Simulation summary

We ran OFR2 on ZrTaNb6 (Amm2) and found that its cell volume V is 291.2 Å³, its number of formula units Z is 2 and its volume per atom is 18.20 Å³.
When Sc4SeS2 (No. 166) is calculated with r2SCAN+rVV10, the cell volume V (hexagonal axes) is 411.8 Å³ and the number of formula units Z is 3.